Calculated properties

With WC, we obtain for AuMnZr6 (#65) a DOS within ~0.4 eV of E_F of 1.082 states/eV per atom.
Calculations on MoTiBa3O8 (#160) with DFT (r2SCAN) yield a maximum electronic contribution to the Pockels coefficient of 0.63 pm/V.